{"formula": "InTi3N5", "sg": "Pm", "xc": "r2SCAN", "net magnetic moment [μB/formula unit]": 0.00}
{"formula": "SrFeCr2O8", "sg": "P-3m1", "xc": "LDA", "remark": "another spin order may be lower", "net magnetic moment [μB/formula unit]": 4.00}
{"formula": "K3NpS4", "sg": "P2/c", "xc": "r²SCAN+rVV10", "net magnetic moment [μB/formula unit]": 0.00}
{"formula": "PdAuF6", "sg": "P-1", "xc": "r2SCAN", "net magnetic moment [μB/formula unit]": 0.00}